Simulation summary

DFT (r2SCAN) gives IrSc$_3$Si$_3$ in C2/m a ρλ along the worst axis of 31.1 ×10⁻¹⁶ Ω m². DFT (r2SCAN) predicts that In$_4$Pt$_{13}$La$_6$ in Im$\bar{3}$m has a magnitude of the In quadrupole coupling constant of 407 MHz and a highest In NQR frequency of 67.9 MHz. DFT (r2SCAN) predicts that K2ZnH4 in Pnma has an elastic constant C$_{11}$ of 34.4 GPa, an elastic constant C$_{12}$ of 11.0 GPa, an elastic constant C$_{13}$ of 12.3 GPa, an elastic constant C$_{22}$ of 37.0 GPa, an elastic constant C$_{23}$ of 8.9 GPa and an elastic constant C$_{33}$ of 35.3 GPa. DFT (r2SCAN) gives MgGeF6 in Fm-3m an average partial charge on magnesium by Bader partitioning of 1.82 e, an average partial charge on germanium by Bader partitioning of 2.87 e and an average partial charge on fluorine by Bader partitioning of -0.78 e. DFT (r2SCAN) predicts that the (110) surface of VCo3 in Pm-3m (ending in half a plane of Co over VCo) has an isotropic surface stress f (tensile positive) of 0.8 N/m. r²SCAN with spin–orbit coupling predicts that electrons as charge carriers in Ba$_6$Te$_2$Se$_3$S in C2/m has a S at carrier concentration 1e+18 cm⁻³ and T = 300 K of -496 μV K⁻¹, a S at carrier concentration 1e+19 cm⁻³ and T = 300 K of -300 μV K⁻¹, a S at carrier concentration 1e+20 cm⁻³ and T = 300 K of -126 μV K⁻¹ and a S at carrier concentration 1e+21 cm⁻³ and T = 300 K of -30 μV K⁻¹. DFT (r2SCAN) predicts that Sn$_2$In$_3$Sr$_3$ in Cmcm has an average volume per atom of 31.6 Å³ per atom. r²SCAN+rVV10 with HSE06 band edges gives the ScOBr/GeI$_2$ vdW heterojunction (remark: this method failed a lab check: barrier for holes) a valence band offset of GeI$_2$ with respect to ScOBr of 1.87 eV.